{"compound": "MnTbSi2", "space_group": "Cmcm", "method": "DFT (PBE)", "volume of the unit cell (Z = 4) [Å³]": 270.6}
{"compound": "BiSrO3", "space_group": "R-3", "method": "hybrid DFT (HSE06)", "volume of the unit cell (hexagonal axes, 30 atoms) [Å³]": 467.0}
{"compound": "Pt2PdCoSe6", "space_group": "R-3", "method": "r²SCAN+rVV10", "volume of the unit cell (hexagonal axes) [Å³]": 596.3, "number of atoms in the cell": 30}
{"compound": "Sc2TeS2", "space_group": "Fddd", "method": "DFT (r2SCAN)", "volume of the unit cell (80 atoms) [Å³]": 1956}
{"compound": "FeCa2O4", "space_group": "Cmce", "method": "r²SCAN+U", "volume of the unit cell (28 atoms) [Å³]": 333.8}
{"compound": "Sn2Pb3CdS6", "space_group": "Pm", "method": "SOGGA", "volume of the unit cell [Å³]": 285.2, "number of atoms in the cell": 12, "volume per atom [Å³]": 23.76}
{"compound": "Ga2Pd2SrBa", "space_group": "P-3m1", "method": "DFT (r2SCAN)", "volume of the unit cell [Å³]": 154.9, "number of atoms in the cell": 6}
{"compound": "MnWCl5", "space_group": "P-6", "method": "r²SCAN+U", "volume of the unit cell (Z = 2) [Å³]": 434.6}
{"compound": "CoBaF4", "space_group": "Cc", "method": "r²SCAN+U", "volume of the unit cell (24 atoms) [Å³]": 358.6}
{"compound": "NiCs3F5", "space_group": "P4/mbm", "method": "DFT (PBE)", "volume of the unit cell [Å³]": 422.1, "number of formula units Z": 2}
{"compound": "KNbF6", "space_group": "Fm-3m", "method": "DFT (PBEsol)", "volume of the unit cell (32 atoms) [Å³]": 754.2}
{"compound": "RbO3Cl", "space_group": "R3m", "method": "DFT (PBEsol)", "volume of the unit cell (hexagonal axes, 15 atoms) [Å³]": 263.4, "volume per atom [Å³]": 17.56}
{"compound": "Li6TeO6", "space_group": "R-3", "method": "DFT (r2SCAN)", "volume of the unit cell (hexagonal axes, Z = 3) [Å³]": 375.2}
{"compound": "Bi2Ba3O6", "space_group": "I4/mmm", "method": "r²SCAN+rVV10", "volume of the unit cell (22 atoms) [Å³]": 418.9}
{"compound": "ZnGa2GeAsP3", "space_group": "Cm", "method": "DFT (r2SCAN)", "volume of the unit cell (16 atoms) [Å³]": 330.7, "volume per atom [Å³]": 20.67}
{"compound": "Ca2FeN2", "space_group": "I4/mmm", "method": "DFT (r2SCAN)", "volume of the unit cell [Å³]": 156.5, "number of atoms in the cell": 10, "volume per atom [Å³]": 15.65}
{"compound": "ZrPbSi2O8", "space_group": "C2/m", "method": "r²SCAN+rVV10", "volume of the unit cell (48 atoms) [Å³]": 537.6}
{"compound": "AlMg", "space_group": "R-3m", "method": "DFT (r2SCAN)", "volume of the unit cell (hexagonal axes, Z = 3) [Å³]": 114.6, "volume per atom [Å³]": 19.10}
{"compound": "AlNi2Mo", "space_group": "P4/mmm", "method": "DFT (r2SCAN)", "volume of the unit cell [Å³]": 49.06, "number of atoms in the cell": 4}
{"compound": "Ti2LaKO6", "space_group": "I-42m", "method": "DFT (r2SCAN)", "volume of the unit cell (20 atoms) [Å³]": 238.1}
{"compound": "Li2O (lithium oxide)", "space_group": "Pnma", "method": "AM05", "volume of the unit cell [Å³]": 94.77, "number of atoms in the cell": 12}
{"compound": "InLaSe2", "space_group": "Amm2", "method": "HSEsol", "volume of the unit cell [Å³]": 204.2, "number of atoms in the cell": 8}
{"compound": "FePt2", "space_group": "I4/mmm", "method": "DFT (r2SCAN)", "volume of the unit cell (Z = 2) [Å³]": 86.22, "volume per atom [Å³]": 14.37}
{"compound": "Pt2CuAl", "space_group": "Pmmm", "method": "DFT (LDA)", "volume of the unit cell (4 atoms) [Å³]": 53.21}